{"formula": "MnPdNi4", "sg": "F-43m", "xc": "hybrid DFT (HSE06)", "remark": "doubtful: the run may have ended in a false, metastable or unconverged electronic or spin state", "lowest optical phonon at the zone centre (negative if imaginary) [cm⁻¹]": -190.5}